Calculated properties

Compound; Symmetry; System; Functional; Remark; Result
K2HfH6; P-62m; Ba on K's site, in equilibrium with the phases into which the crystal would decompose; r2SCAN with HSE06 band edges; further charges may be stable; "formation energy (charge +1, Fermi level at VBM) -2.90 eV; formation energy (charge 0, Fermi level at VBM) 1.17 eV"
monoclinic C11H13ClN2O2; P2_1; nitrogen vacancy defect (Vac_N), site 2a at 0.15 0.18 0.61, in equilibrium with the phases into which the crystal would decompose; r2SCAN+rVV10 with HSE06 band edges; further charges may be stable; "formation energy (charge 0, Fermi level at VBM) 2.67 eV; formation energy (charge -1, Fermi level at VBM) 5.76 eV"
rhombohedral barium carbodiimide; R-3c; barium vacancy defect (Vac_Ba), in the growth that favours it most; r2SCAN with HSE06 band edges; "further charges may be stable; By its imaginary polar vibration the perfect crystal would distort at 0 K, and these numbers are for the undistorted form"; "formation energy (charge -1, Fermi level at VBM) 5.84 eV; formation energy (charge -2, Fermi level at VBM) 7.38 eV"
orthorhombic Ba2BiInS5; Cmc2_1; cobalt on the indium site (Co_In), in the growth that favours it most; r2SCAN+rVV10 with HSE06 band edges; further charges may be stable; "formation energy (charge +2, Fermi level at VBM) 0.54 eV; formation energy (charge +1, Fermi level at VBM) 0.44 eV; formation energy (charge 0, Fermi level at VBM) 0.63 eV; formation energy (charge -1, Fermi level at VBM) 1.41 eV; formation energy (charge -2, Fermi level at VBM) 4.00 eV"